{"compound": "ScCuAg", "space_group": "P4/nmm", "method": "DFT-r2SCAN", "unscreened free-carrier plasma energy ħω_p [eV]": 4.09, "lowest bare plasma energy over all polarisations [eV]": 3.45, "ħω of the lowest plasmon [eV]": 11.18, "solar energy absorption of an opaque layer [%]": 48, "T_lum (film thickness 10 nm) [%]": 25, "hyperbolic window width [eV]": 0.00}
{"compound": "Ba2CuMgV2F14", "space_group": "C2/c", "method": "r²SCAN+U", "absolute difference between majority- and minority-spin VBM energies [eV]": 1.64, "fully spin-polarised energy range at the bottom of the conduction band [eV]": 2.05}
{"compound": "Sc6Bi2SbSe3", "space_group": "C2/m", "method": "DFT-r2SCAN", "electronic density of states N(E_F) with SO coupling [per eV per atom]": 0.52}
{"compound": "Sc8C3O3N", "space_group": "R-3m", "method": "DFT-r2SCAN", "G-modulus [GPa]": 118, "elastic modulus [GPa]": 284, "transverse contraction ratio": 0.21, "ρ [g/cc]": 3.99, "bulk modulus −V(∂P/∂V) [GPa]": 160, "universal anisotropy factor A_U": 0.09}
{"compound": "SrMgFe2", "space_group": "P4/nmm", "method": "DFT-r2SCAN", "mean atomic volume [Å³/atom]": 24.2}
{"compound": "Mg3RuPd2InPb2", "space_group": "Amm2", "method": "r²SCAN+rVV10+SOC", "heat of formation [eV/atom]": -0.27}
{"compound": "ZrNi5P", "space_group": "P4/mmm", "method": "DFT-r2SCAN", "interband contribution to ε_2 at 3 eV": 16, "interband contribution to ε_2 at 5 eV": 8.2}
{"compound": "C12H22Se2Si2", "space_group": "P-1", "method": "DFT-HSE06", "calculated E_gap [eV]": 4.51}
{"compound": "Cs3BiO3", "space_group": "P2_13", "system": "300 K", "method": "r²SCAN+rVV10", "wavenumber below which modes carry 50% of the heat in a polycrystal with 100 nm grains [cm^-1]": 22, "wavenumber below which modes carry 90% of the heat in a polycrystal with 100 nm grains [cm^-1]": 68}
{"compound": "TlSc3(BO3)4", "space_group": "R32", "system": "at 300 K", "method": "DFT-r2SCAN", "lattice contribution to the thermal conductivity parallel to a [W/mK]": 3.0, "lattice contribution to the b-axis thermal conductivity [W/mK]": 3.0, "lattice thermal conductivity κ_l in the c direction [W/mK]": 3.6}
{"compound": "TaW3C4", "space_group": "P-6m2", "method": "DFT-r2SCAN", "remark": "the crystal is unstable", "energy released upon reaction with solid Ni [eV per Ni atom]": 2.07}
{"compound": "Be2As2O7", "space_group": "C2/c", "method": "DFT-r2SCAN", "convex hull distance ΔE_hull [meV/atom]": 41, "cohesive energy [eV/atom]": 4.88, "ρ [g/cc]": 3.87}